Simulation summary

Y₂PtAl₃ in R3̄m, no. 166 by DFT-r2SCAN => G-modulus 62.7 GPa, E 157 GPa, Poisson's ratio ν 0.25, density 6.51 g/cm^3, bulk modulus of elasticity 105 GPa, elastic anisotropy index Aᵁ 0.01
SrAlF6 in Fm-3m, +3.6% biaxial strain in the (001) plane by DFT-PBEsol => wavenumber of the lowest-lying optical phonon at the Brillouin zone centre (negative if imaginary) 58.56 cm⁻¹
Ba₃Ru₂O₇ in I4/mmm, no. 139 by DFT-r2SCAN => density 6.99 g/cm^3, ΔE vs. competing phases 10 meV/atom, cohesive energy Ec 5.41 eV/atom, D(EF) 0.17 per eV per atom
La₆CoPd₃ in P2₁/c, no. 14 by DFT-r2SCAN => mean atoms-in-molecules (AIM) charge on La 1.14 e, mean atoms-in-molecules (AIM) charge on Co -1.64 e, mean atoms-in-molecules (AIM) charge on Pd -1.73 e
LiMnH₄P₄O₁₄ in P1̄, no. 2 by r²SCAN+U+rVV10 => occupation n_3d per Mn atom 4.8, VBM-referenced center of mass of the occupied Mn 3d partial DOS -3.27 eV, occupation n_1s per H atom 0.4, VBM-referenced center of mass of the occupied H 1s partial DOS -7.73 eV, occupation n_3p per P atom 1.1, VBM-referenced center of mass of the occupied P 3p partial DOS -5.93 eV
KPaTeO₆ in P3̄1c, no. 163 by DFT-r2SCAN => conduction-band effective mass 36.00 m0
α-GaGeTe by DFT-r2SCAN => calculated E_gap 0.61 eV
Ti4NiIr3 in I4/mmm, (001) surface, ending in half a plane of Ir over 2 Ti, NiIr, 2 Ti, 2 Ir and 2 Ti by DFT-r2SCAN => local magnetic moment of the topmost Ni atoms 0.00 Bohr magnetons
Ba₂SrAs₄ in Fdd2, no. 43, Se_As, Wyckoff site 16b, x = 0.09, y = 0.33, z = 1.0, growth conditions minimizing the defect formation energy by r²SCAN+rVV10 with HSE06 band edges => E_f(q = +1, EF = E_VBM) 0.52 eV, E_f(q = 0, EF = E_VBM) 1.00 eV, E_f(q = -1, EF = E_VBM) 1.76 eV
NaP₁₅ in P1̄, no. 2 by r²SCAN+rVV10 => occupation n_3p per P atom 3.4, VBM-referenced center of mass of the occupied P 3p partial DOS -3.80 eV
TlSeO₂F in P2₁/m, no. 11 by DFT-PBEsol => harmonic mean of the directional hole effective masses 1.759 m0
ThP₂ in Pnma, no. 62 by DFT-r2SCAN => total solar absorptance of an opaque surface 54 %, luminous transmittance of a 10 nm thick film 20 %, width of the energy range where the principal components of Re ε differ in sign 0.00 eV, absorptive part ε2 of the interband dielectric function averaged from 800 to 2500 nm 11
Ga₆As₅Sb in P4̄m2, no. 115 by DFT-r2SCAN => wavenumber of the lowest-lying optical phonon at the Brillouin zone centre (negative if imaginary) 49.65 cm⁻¹, κl,avg (300 K) 25.11 W/(m K), in-plane (⊥ c) lattice thermal conductivity at 300 K 28.40 W/(m K), average lattice thermal conductivity of the isotopically pure crystal at 300 K 25.64 W/(m K)
Ba₂PbS₃ in P3̄m1, no. 164 by PET-OMat-S (machine-learned potential) => wavenumber of the lowest-lying optical phonon at the Brillouin zone centre (negative if imaginary) 29.43 cm⁻¹
Sc₂(CN₂)₃ in R3̄c, no. 167, Al_Sc by DD-RSH-CAM => (+1/0) thermodynamic transition level above the valence band edge 0.88 eV, (+1/0) thermodynamic transition level below the conduction band edge 5.10 eV
Ca₅MgGa₆ in Immm, no. 71 by DFT-r2SCAN => σ_abs/V for a small spherical nanoparticle in water at λ = 400–700 nm 22 μm²/μm³, σ_abs/V for a small spherical nanoparticle in water at λ = 700–1350 nm 3.8 μm²/μm³
alacranite (As8S9) in P2/c, interstitial O by r²SCAN+rVV10, against HSE06's band edges => acceptor ionisation energy (EA − EV) 1.92 eV, deepest defect transition level, from the nearer of the VBM and CBM 0.47 eV
Pm-3m SrHg(110) on Pm-3m Ca3PN(110) by r²SCAN+rVV10 (remark: this method failed a lab check: work of separation) => interfacial work of separation 0.91 J/m²
Tl₆WO₁₂ in R3̄, no. 148, at the lattice parameters of Sc₆WO₁₂ by DFT-r2SCAN (remark: doubtful) => average high-frequency dielectric constant 5.927, mean long-wavelength refractive index 2.434
Mg₃RhPt₂ in P4/mmm, no. 123 by DFT-r2SCAN => DOS at the Fermi level 0.26 per eV per atom
2H-WSe2 in P63/mmc, Nb on W's site next to P on Se's site by DFT-r2SCAN => E(d = 4.14 Å) − E(nearest pair) for q = -2 (lowest found) -0.30 eV, E(d = 4.81 Å) − E(nearest pair) for q = -2 (lowest found) -0.54 eV, E(d = 5.28 Å) − E(nearest pair) for q = -2 (lowest found) -0.33 eV
CdZn₃O₄ in Pmn2₁, no. 31, Znᵢ, defect formation energy minimized over growth conditions by r²SCAN with HSE06 band edges (remark: further charges may be stable) => E_f(q = 0, EF = E_VBM) 2.41 eV
Nd(NH₂SO₃)₃·2H₂O in P1̄, no. 2 by r²SCAN+rVV10 shifted to the HSE06 gap => index of refraction at 589 nm along a principal axis tilted 31° from a 1.60, n(589 nm) at 50° from the b axis 1.62, refractive index at 17° from [001] at a wavelength of 589 nm 1.63
MgZrPdZn in F-43m, (110) surface, 18.3 Å film by WC => work function φ 3.45 eV